compound	space group	theory	remark	result
wurtzite ZnO	P63mc	BLYP	-	volume of the unit cell 50.92 Å³; number of formula units Z 2
TaV₃Pd₄	P-1	r2SCAN meta-GGA	-	unit cell volume 236.6 Å³; number of atoms in the cell 16; volume per atom 14.79 Å³
Cu₄SI₂	C2	r2SCAN+D4	-	volume of the conventional unit cell 306.3 Å³; number of formula units Z 2; volume per atom 21.88 Å³
Ba₃Pb₃Ta₄S₁₆	C2/m	DFT (PBE)	-	volume of the unit cell 1518 Å³; number of formula units Z 2; volume per atom 29.18 Å³
ZnSeF	C2	SevenNet-l3i5 (machine-learned potential)	-	volume of the unit cell 280.6 Å³; number of atoms in the cell 12
YAuGa₃	I-4m2	r2SCAN meta-GGA	-	unit cell volume (Z = 2) 188.8 Å³; volume per atom 18.88 Å³
CuF₃	R-3c	DFT (PBEsol)	-	unit cell volume (hexagonal axes, Z = 6) 287.4 Å³
ZrMo₂SiC₄	P3m1	SevenNet-l3i5 (machine-learned potential)	doubtful: it relaxed to a cell whose proportions differ from the given one's by over 8%	conventional cell volume 104.8 Å³; number of atoms in the cell 8
TiIrCu	I4mm	r2SCAN meta-GGA	-	unit cell volume (Z = 2) 83.41 Å³; volume per atom 13.90 Å³
ScTiCu₄Ga₂	P4/mmm	DFT-LDA	-	unit cell volume 109.9 Å³; number of formula units Z 1
B2 RuAl	Pm-3m	r2SCAN+rVV10	-	cell volume V (Z = 1) 26.45 Å³
ordered Al₀.₂₅In₀.₇₅	Pm-3m	PET-MAD-S 1.6 (machine-learned potential)	-	cell volume V (4 atoms) 94.17 Å³; volume per atom 23.54 Å³
Cu2SiS3	Imm2	HSE06 hybrid DFT	-	cell volume 213.7 Å³; number of atoms in the cell 12; volume per atom 17.81 Å³
HfTiPd2Ni2Al2	Pmn21	PET-MAD-S 1.6 (machine-learned potential)	-	conventional cell volume 232.9 Å³; number of formula units Z 2; volume per atom 14.56 Å³
InP	-	PW91	-	volume of the conventional unit cell (Z = 4) 210.4 Å³
Be₃Ga₂B₂S₉	P1	r2SCAN meta-GGA	-	conventional cell volume 265.0 Å³; number of formula units Z 1; volume per atom 16.56 Å³
SiGe₃As₄O₂	P1	MACE-MPA-0 (machine-learned potential)	-	cell volume V (10 atoms) 221.2 Å³
Ba2SrV2O8	R-3m	r2SCAN meta-GGA	-	conventional cell volume (hexagonal axes) 602.5 Å³; number of atoms in the cell 39
ZrNiCuSi₂	I-4m2	AM05	-	unit cell volume (10 atoms) 136.8 Å³
SrRuO₅	Cc	r2SCAN meta-GGA	-	unit cell volume 454.2 Å³; number of atoms in the cell 28; volume per atom 16.22 Å³
BaNi₂PbSi	I4mm	DFT-LDA	-	cell volume V (Z = 2) 202.7 Å³; volume per atom 20.27 Å³
Sr₄S₃	P-3m1	r2SCAN meta-GGA	-	unit cell volume (7 atoms) 222.8 Å³
VW₃CN₃	P3m1	PET-MAD-S 1.6 (machine-learned potential)	-	unit cell volume 79.15 Å³; number of formula units Z 1; volume per atom 9.893 Å³
LiTlZnSe₂	C2/m	PET-MAD-S 1.6 (machine-learned potential)	-	cell volume (Z = 4) 482.6 Å³; volume per atom 24.13 Å³
AgAuCd₄Ga₂O₈	C2	DFT (PBEsol)	-	unit cell volume 475.5 Å³; number of atoms in the cell 32
η-AuSn₄	Ccce	DFT (PBEsol)	-	unit-cell volume 496.7 Å³; number of formula units Z 4; volume per atom 24.84 Å³
ordered Hf₁.₅Ti₁.₅In	Pmm2	DFT (PBEsol)	-	volume of the conventional unit cell (8 atoms) 155.4 Å³
Sr2Np2O7	P21/m	r2SCAN+U	-	unit cell volume 342.1 Å³; number of formula units Z 2
RbNa₃SiO₄	C2/c	r2SCAN meta-GGA	-	cell volume (Z = 4) 501.1 Å³
CaZnOSe	P63mc	SevenNet-0+D3(BJ) (machine-learned potential)	-	unit cell volume (8 atoms) 147.9 Å³
Bi₂InGaC₂O₂	P3m1	r2SCAN meta-GGA	-	unit cell volume 127.8 Å³; number of atoms in the cell 8
HfRhAl	Pnma	r2SCAN meta-GGA	-	unit cell volume 202.1 Å³; number of atoms in the cell 12; volume per atom 16.84 Å³